Within r2SCAN+rVV10, C6H28As4N2O20Zn4 (P-1) is found to have an effective mass of electrons in the layer plane of 0.47 mₑ, an electron density-of-states effective mass of 0.82 mₑ, a NC (300 K) of 1.9e+19 cm⁻³, an energy distance from the lowest conduction band to the next of 1.52 eV, a hole effective mass of 14 mₑ and an effective mass of holes within the layers of 9.5 mₑ.
Ca(NH3BH3)2(BH4)2 (Aea2) was studied in r2SCAN+rVV10, where its effective mass of electrons in the layer plane equals 0.86 mₑ, its electron density-of-states effective mass equals 2.5 mₑ, its NC (300 K) equals 9.9e+19 cm⁻³, its energy distance from the lowest conduction band to the next equals 0.00 eV, its hole effective mass equals 3.6 mₑ and its effective mass of holes within the layers equals 3.2 mₑ.
Within r2SCAN+rVV10, BiAlSe3 (Ama2) is found to have an effective mass of electrons in the layer plane of 0.55 mₑ, an electron density-of-states effective mass of 0.94 mₑ, a NC (300 K) of 2.3e+19 cm⁻³, an energy distance from the lowest conduction band to the next of 0.34 eV, a hole effective mass of 1.1 mₑ and an effective mass of holes within the layers of 0.91 mₑ.
Within r2SCAN+rVV10, PdS2 (palladium disulfide) (C2/m) is found to have an effective mass of electrons in the layer plane of 0.35 mₑ, an electron density-of-states effective mass of 0.93 mₑ, a NC (300 K) of 2.2e+19 cm⁻³, an energy distance from the lowest conduction band to the next of 0.10 eV, a hole effective mass of 0.76 mₑ and an effective mass of holes within the layers of 1.1 mₑ.
Within r2SCAN+U+rVV10, C4H6NiO6 (P21/c) is found to have an effective mass of electrons in the layer plane of 26 mₑ, an electron density-of-states effective mass of 9.4 mₑ, a NC (300 K) of 7.3e+20 cm⁻³, a gap to the next-higher conduction band in the same spin channel of 0.12 eV, a hole effective mass of 5.0 mₑ and an effective mass of holes within the layers of 4.3 mₑ.
FeI2 (iron(II) iodide) (C2/m) was studied in r2SCAN+U+rVV10, where its effective mass of electrons in the layer plane equals 1.6 mₑ, its electron density-of-states effective mass equals 4.3 mₑ, its NC (300 K) equals 2.3e+20 cm⁻³, its gap to the next-higher conduction band in the same spin channel equals 0.27 eV, its hole effective mass equals 1.1 mₑ and its effective mass of holes within the layers equals 0.81 mₑ.
Within r2SCAN+U+rVV10, FeScO2Cl2 (Pmm2) is found to have an effective mass of electrons in the layer plane of 34 mₑ, an electron density-of-states effective mass of 17 mₑ, a NC (300 K) of 1.7e+21 cm⁻³, a gap to the next-higher conduction band in the same spin channel of 0.07 eV, a hole effective mass of 4.3 mₑ and an effective mass of holes within the layers of 4.9 mₑ.
Within r2SCAN+rVV10, LaSbS2Br2 (P21/c) is found to have an effective mass of electrons in the layer plane of 3.3 mₑ, an electron density-of-states effective mass of 3.6 mₑ, a NC (300 K) of 1.7e+20 cm⁻³, an energy distance from the lowest conduction band to the next of 0.00 eV, a hole effective mass of 2.4 mₑ and an effective mass of holes within the layers of 2.0 mₑ.